- I4/mmm Gd2BiO2(101) on P-3m1 HfS2(0001): r2SCAN+rVV10 shortest distance across 2.73 Å, interface dipole -3.20 eV
- cubic TiIr3(110)/cubic gallium antimonide (110) interface, fit 2: r2SCAN+rVV10 shortest distance across 2.47 Å, interface dipole 0.261 eV
- orthorhombic zinc monoantimonide (100)/cubic gallium arsenide (100) interface: r2SCAN+rVV10 shortest distance across 2.39 Å, interface dipole -0.408 eV
- rutile iridium oxide (110)/silica(001) (P4_12_12) interface: r2SCAN+rVV10 shortest distance across 1.66 Å
- Im-3m Ra(111) on R-3m Bi2Te3(0001): r2SCAN+rVV10 shortest distance across 3.36 Å
- hexagonal vanadium aluminum carbide (0001)/hexagonal molybdenum diselenide (0001) interface: r2SCAN+rVV10 shortest distance across 2.41 Å, interface dipole 0.37 eV
- L12 VRh3(110)/pyrochlore lutetium stannate (110) interface: r2SCAN+rVV10 shortest distance across 1.72 Å, interface dipole 0.01 eV
- cubic LaNi2(111)/indium monoselenide (0001) (P-6m2) interface: r2SCAN+rVV10 shortest distance across 2.29 Å
- rhombohedral AgScO2(0001)/rhombohedral lanthanum aluminate (01-12) interface, fit 3: r2SCAN+rVV10 shortest distance across 2.21 Å
- fcc platinum(100)/loellingite iron diarsenide (101) interface: r2SCAN+rVV10 shortest distance across 2.34 Å, interface dipole 0.952 eV
- Fd-3m LuIr2(100) on P21 HfZrO4(001) [ferroelectric hafnia (100)]: r2SCAN+rVV10 shortest distance across 2.10 Å, interface dipole -1.00 eV
- tetragonal TiAlN2(001) [rock salt (100)]/chalcopyrite CuBS2(101) interface: r2SCAN+rVV10 shortest distance across 1.99 Å, interface dipole -2.43 eV
- fcc cobalt(110)/sillenite bismuth silicon oxide (110) interface: r2SCAN+rVV10 shortest distance across 1.86 Å, interface dipole 0.36 eV
- tetragonal zirconium monosulfide (001)/tetragonal niobium arsenide (001) interface: r2SCAN+rVV10 shortest distance across 2.55 Å
- P63/mmc Zr(10-10) on Pna21 CdP2(010), fit 2: r2SCAN+rVV10 shortest distance across 2.61 Å, interface dipole 0.651 eV
- C15 MgCu2(110)/cubic beryllium sulfide (110) interface: r2SCAN+rVV10 shortest distance across 2.21 Å, interface dipole -0.523 eV
- cubic zirconium nitride (100)/wurtz-stannite Cu2HgSiSe4(010) interface: r2SCAN+rVV10 shortest distance across 2.80 Å, interface dipole -2.68 eV
- hexagonal Ta5N6(0001)/trigonal strontium metaantimonate (11-20) interface, fit 3: r2SCAN+rVV10 shortest distance across 1.82 Å, interface dipole -2.05 eV
- body-centered tetragonal indium(110)/c-BN(110) interface: r2SCAN+rVV10 shortest distance across 2.40 Å, interface dipole -0.61 eV
- silica(100) (P4_12_12)/cubic indium arsenide (110) interface: r2SCAN+rVV10 shortest distance across 1.83 Å
- tetragonal niobium arsenide (103)/fluorite calcium fluoride (111) interface: r2SCAN+rVV10 shortest distance across 2.10 Å, interface dipole 1.27 eV
- cubic YMg(110)/cubic yttrium oxide (110) interface: r2SCAN+rVV10 shortest distance across 2.16 Å, interface dipole 2.61 eV
- I4/mmm In(101) on F-43m ZnTe(110): r2SCAN+rVV10 shortest distance across 2.68 Å, interface dipole -0.515 eV
- silicon carbide (100) (F-43m)/tetragonal InGaAs2(100) [zincblende (110)] interface: r2SCAN+rVV10 shortest distance across 1.83 Å